Simulation summary

[PBEsol] monoclinic KDy(CO₃)₂ [C2/c, no. 15]: energy to lift an f electron into the empty bands, in the Hubbard-I limit = 6.2 eV